AlAs(111)A on top of InSe(0001) (P-6m2) by r²SCAN+rVV10 -> work of interfacial separation 0.42 J/m², minimum atom–atom distance between film and substrate 2.83 Å, potential step due to the interface dipole 0.33 eV
Mn₃ZnC (space group Pm-3m, no. 221) by r2SCAN (remark: metallic, and in good metals electrons carry most of the heat) -> Pugh's ductility index (B/G) 1.30, longitudinal sound velocity v_L 6.15 km/s, speed of sound (transverse waves) 3.79 km/s, average sound speed v_avg 4.19 km/s, θ_Debye 537 K, κ_L,min 1.4 W/m-K
CsCa₂InCl₆ (space group R3, no. 146) by LDA -> electron effective mass 0.63 m0
Al4NP3 (space group P-4m2) by WC -> calculated bandgap 1.02 eV
alpha-MnMoO4-type CrVO₄(010), top layer 2 O (out of 6 O), then Cr, a half-occupied layer of V, 4 O (out of 6 O) and Cr₂V₂O₄, from the bulk band edges by r²SCAN+U -> conduction band minimum below the vacuum level 4.36 eV
Sr₂CdO₂I₂ (space group P2₁/c, no. 14) by r²SCAN+rVV10 -> E_above_hull 38 meV per atom, cohesion energy 4.07 eV per atom, density 5.43 g/cm3, ΔH_f (incl. SOC) -2.090 eV per atom
CH4LiN3 (space group P21/c) by r²SCAN+rVV10 -> pressure dependence ∂ν_i/∂P of the highest-frequency vibration 8.6 cm-1/GPa, Grueneisen coefficient of the highest-lying vibrational mode 0.08, minimum mode Grüneisen parameter γ_min (ω ≥ 50 cm-1) -0.21, B_0 33 GPa
Ag₃TaTe₄ (space group P-43m, no. 215), electron carriers by HSE06 with spin–orbit coupling -> absolute Seebeck coefficient S(T = 300 K) at doping level N = 1e+18 cm⁻³ -621 μV K⁻¹, absolute Seebeck coefficient S(T = 300 K) at doping level N = 1e+19 cm⁻³ -423 μV K⁻¹, absolute Seebeck coefficient S(T = 300 K) at doping level N = 1e+20 cm⁻³ -230 μV K⁻¹, absolute Seebeck coefficient S(T = 300 K) at doping level N = 1e+21 cm⁻³ -68 μV K⁻¹
CuScAs₂O₇ (space group C2, no. 5) by r²SCAN with spin–orbit coupling -> energy separation of the spin-split valence bands 9 meV, valence-band spin-splitting strength α_v 0.05 eV Å, CB spin splitting 0.00 meV
Sr₆PbO₈(111) (space group Fm-3m, no. 225) by r2SCAN -> specific surface energy 1.23 J/m²
Zn₂Al (space group I4/mmm, no. 139) by HSE06 -> average DOS within approximately ±0.2 eV of the Fermi level 0.230 states/eV per atom, mean Fermi speed 15.36 10⁵ m/s
FrGdZnSe₃ (space group Cmcm, no. 63) by r²SCAN+rVV10 -> average Bader volume of Fr 42.0 Å3, average Bader volume of Gd 17.2 Å3, average Bader volume of Zn 14.4 Å3, average Bader volume of Se 37.1 Å3